| Compound | Space group | Functional | Result |
|---|---|---|---|
| CuAu-ordered Ga2SbAs | - | PBE | volume of the conventional unit cell 107.3 Å³; number of formula units Z 1 |
| SrCu2SiSe4 | I-42m | r2SCAN | cell volume (Z = 2) 367.0 Å³ |
| ZrS2 | P-3m1 | PET-MAD-S 1.6+D3(BJ) (machine-learned potential) | conventional cell volume (3 atoms) 68.16 Å³ |
| FeSi-type RuGe | - | WC | unit cell volume 114.8 Å³; number of formula units Z 4; volume per atom 14.35 Å³ |
| SnSiO4 | I-4 | MACE-MPA-0 (machine-learned potential) | unit cell volume (12 atoms) 223.2 Å³ |
| Cs2FeH5 | Cm | r2SCAN | unit cell volume (Z = 4) 568.0 Å³; volume per atom 17.75 Å³ |
| orthorhombic NiGe | Pnma | PBEsol | cell volume (8 atoms) 104.9 Å³ |
| Pt3Pd5 | R-3m | LAK | cell volume V (hexagonal axes) 387.3 Å³; number of formula units Z 3; volume per atom 16.14 Å³ |